Calculated properties

[PET-OMat-S (machine-learned potential)] Au6 Hg2 Pt3 Zn1 (Cmm2, orthorhombic): volume = 17.7 Å³/atom
[DFT (r2SCAN)] Cr2 Zr1 (Cmcm, orthorhombic): rms displacement along one axis at 0 K (Zr) = 0.039 Å, rms displacement along one axis at 0 K (Cr) = 0.044 Å
[PET-OMat-S (machine-learned potential)] Pd2Au3CuIn3 (P-62m), at 5 GPa: volume = 17.3 Å³/atom
[r²SCAN+U] Ba1 O8 P2 V1 (C2/m, monoclinic), evaluated at temperature T = 300 K: frequency below which heat is carried (50%) = 101 cm-1, frequency below which heat is carried (90%) = 372 cm-1
[r²SCAN+U] Li4PbFeO6 (C2): mean Bader charge (Li) = 0.90 e, mean Bader charge (Pb) = 2.08 e, mean Bader charge (Fe) = 1.94 e, mean Bader charge (O) = -1.27 e
[DFT (r2SCAN)] O9 P2 Ti2 (P-1, triclinic): vibrational free energy (50 K) = 92 meV/atom, vibrational free energy (100 K) = 91 meV/atom, vibrational free energy (200 K) = 84 meV/atom, vibrational free energy (298 K) = 70 meV/atom, vibrational free energy (1000 K) = -149 meV/atom
[a learned potential] melt-quenched amorphous Si22.6Y13.8O59.2N4.5: density = 3.519 g/cm³, number density = 73.791 atoms/nm³, mean coordination of the cations = 4.975
[r²SCAN+rVV10] F6 O2 Pt1 (R-3, rhombohedral): spin polarisation at Fermi level = -100 %
[DFT (r2SCAN)] La4RuSi (C2/c): plasma frequency = 2.13 eV, rms Fermi velocity = 2.71 ×10⁵ m/s, resistivity times mean free path = 31.7 ×10⁻¹⁶ Ω m², lowest plasma frequency = 1.73 eV, highest plasma frequency = 2.52 eV, resistivity times mean free path along best axis = 23.1 ×10⁻¹⁶ Ω m²
[DFT (r2SCAN)] Al1 C1 Sc2 Ti1 (P4/mmm, tetragonal): nearest neighbours (Ti–C) = 2.12 Å, nearest neighbours (Sc–C) = 2.23 Å, nearest neighbours (Sc–Al) = 3.08 Å
[r²SCAN+rVV10] Sr5Bi2O2 (P4/mmm), at 300 K: frequency below which heat is carried in 100 nm grains (50%) = 57 cm-1, frequency below which heat is carried in 100 nm grains (90%) = 150 cm-1
[r²SCAN+U] Ca2NiRhO6 (C2/m): quadrupole coupling size (Ni) = 0.801 MHz, highest NQR line (Ni) = 0.409 MHz, field gradient Vzz (Rh) = -1.75 ×10²¹ V/m², field gradient's asymmetry (Rh) = 0.71
[DFT (r2SCAN)] Ni2 Sb1 Te1 (P-6m2, hexagonal): mean Bader basin volume (Ni) = 12.5 Å³, mean Bader basin volume (Sb) = 21.8 Å³, mean Bader basin volume (Te) = 24.0 Å³
[r²SCAN+U] Cr1 O6 Sc1 Sr2 (C2/m, monoclinic): Curie temperature = 59 K, mean field temperature = 76 K, Curie Weiss temperature = 76 K, magnon bandwidth = 64 meV, spin wave stiffness = 190 meV Å², exchange stiffness = 0.63 pJ/m
[r²SCAN, averaged at 300 K, over all directions] aluminium monoselenide (R3m, rhombohedral): mean hole mass = 0.71 mₑ
[DFT (r2SCAN)] C15 PuCo2: sizes of spin moments (with spin-orbit coupling, Pu) = 4.82 μB, sizes of spin moments (with spin-orbit coupling, Co) = 1.49 μB, net spin moment (with spin-orbit coupling) = 2.79 μB per formula unit
[DFT (r2SCAN)] BaPt6Ga12 (R-3m): states at Fermi level with spin-orbit coupling = 0.22 per eV per atom
[r²SCAN+rVV10] Ba1 Sb1 Te3 (P2_12_12_1, orthorhombic): shear modulus = 16.7 GPa, Young's modulus = 41.9 GPa, Poisson ratio = 0.25, density = 6.00 g/cm³, hydrostatic bulk modulus = 27.5 GPa, universal anisotropy index = 0.94
[PET-OMat-S (machine-learned potential)] Si2 Ti2 V1 (P4/mbm, tetragonal): volume = 14.6 Å³/atom
[DFT (r2SCAN)] Au2 N1 Rh1 Sr6 (P2_1/c, monoclinic): resistivity times mean free path along worst axis = 54.9 ×10⁻¹⁶ Ω m²
[DFT (r2SCAN)] monoclinic neodymium aluminium borate (C2/c, monoclinic), evaluated at temperature T = 600 K: median free path (heat carriers) = 7.4 nm, median speed (heat carriers) = 3.0 km/s, median lifetime (heat carriers) = 2.6 ps
[r²SCAN+U] Ba4 Ni1 O6 (R-3c, rhombohedral): quadrupole coupling size (O) = 8.11 MHz, highest NQR line (O) = 2.42 MHz
[DFT (r2SCAN)] V3C2 (R-3c): resistivity times mean free path along worst axis = 16.4 ×10⁻¹⁶ Ω m²
[DFT (r2SCAN)] Ag4 Y1 Zr1 (Cmmm, orthorhombic): density of states within about 0.2 eV of the Fermi level = 0.437 states/eV per atom, Drude plasma energy (mean over directions) = 2.936 eV, resistivity times mean free path, ρλ (mean over directions) = 27.08 10⁻¹⁶ Ω m²
[DFT (r2SCAN)] Co3Ni (P-6m2): plasma frequency = 7.02 eV, rms Fermi velocity = 5.24 ×10⁵ m/s, resistivity times mean free path = 6.74 ×10⁻¹⁶ Ω m², lowest plasma frequency = 6.79 eV, highest plasma frequency = 7.14 eV, resistivity times mean free path along best axis = 6.46 ×10⁻¹⁶ Ω m²
[DFT (r2SCAN)] P1 Ti2(0001) surface (P-62m, hexagonal), outermost layer Ti3P2, subsurface Ti3P and, on the other side, outermost layer Ti3P, subsurface Ti3P2: mean surface energy = 2.16 J/m², mean tensile surface stress averaged over directions = 1.9 N/m
[r²SCAN+rVV10 with HSE06 band edges] Pt3Sn(111) deposited on lithium niobate-structured LiNbO3(11−20): electron barrier = 1.09 eV
[r²SCAN+SOC] Al1 Ba2 Ge1 P1 (P2_1/m, monoclinic): valence spin splitting = 0.00 meV, valence spin splitting coefficient α = 0.00 eV Å, conduction spin splitting = 0.00 meV, conduction spin splitting coefficient α = 0.00 eV Å
[r²SCAN-L] Hf2WAg (P4/mmm): density of states within about 0.2 eV of the Fermi level = 0.799 states/eV per atom, mean Fermi velocity = 4.001 10⁵ m/s
[HSE06+SOC] Pd3Bi2S2 (C2/m): undoped Seebeck coefficient (best conducting, 300 K) = -2 μV/K, undoped Seebeck coefficient (best conducting, 600 K) = -6 μV/K, undoped Seebeck coefficient (best conducting, 900 K) = -9 μV/K, undoped Seebeck coefficient (second, 300 K) = -9 μV/K, undoped Seebeck coefficient (second, 600 K) = -15 μV/K, undoped Seebeck coefficient (second, 900 K) = -18 μV/K
[hybrid DFT (HSE06)] In6SbAs5 (Cm): volume = 30.0 Å³/atom
[DFT (r2SCAN)] K1 Ni1 Pu1 S3 (Cmcm, orthorhombic): sizes of spin moments (with spin-orbit coupling, Ni) = 1.03 μB, sizes of spin moments (with spin-orbit coupling, Pu) = 4.05 μB